| compound | symmetry | theory | result |
|---|---|---|---|
| Ca2OTe | I-42d | r2SCAN+D3(BJ) | unit cell volume (16 atoms) 382.7 Å³ |
| Zn2Mn6Sb16O33 | P1 | r2SCAN+U | volume of the conventional unit cell (Z = 1) 909.7 Å³; volume per atom 15.96 Å³ |
| lanthanum lutetium oxide | No. 148 | HSE06 hybrid DFT | unit cell volume (hexagonal axes, 240 atoms) 3862 Å³; volume per atom 16.09 Å³ |
| scandium molybdenum boride ScMo2B6 | No. 166 | r2SCAN meta-GGA | cell volume V (hexagonal axes) 243.5 Å³; number of atoms in the cell 27 |
| iron tungsten oxide Fe2W2O9 | No. 65 | r2SCAN meta-GGA | cell volume 325.5 Å³; number of formula units Z 2; volume per atom 12.52 Å³ |
| Heusler VNi2Al | - | AM05 | cell volume 188.2 Å³; number of formula units Z 4; volume per atom 11.76 Å³ |
| yttrium indium nitride YInN2 | No. 166 | DFT (PBEsol) | unit cell volume (hexagonal axes, Z = 3) 160.5 Å³; volume per atom 13.38 Å³ |
| Al4PAsSb2 | No. 82 | PET-MAD-S 1.6 (machine-learned potential) | unit cell volume (16 atoms) 405.2 Å³ |
| potassium lithium manganese telluride KLiMnTe2 | No. 119 | r2SCAN+rVV10 | volume of the conventional unit cell (Z = 2) 289.0 Å³; volume per atom 28.90 Å³ |
| magnesium titanate | No. 167 | r2SCAN meta-GGA | cell volume V (hexagonal axes, 30 atoms) 306.6 Å³ |
| Hf2TiS4Se2 | No. 156 | PET-MAD-S 1.6+D3(BJ) (machine-learned potential) | unit cell volume (Z = 1) 199.1 Å³ |
| Zn2OS | No. 122 | DFT (PBEsol) | unit cell volume (Z = 4) 240.8 Å³ |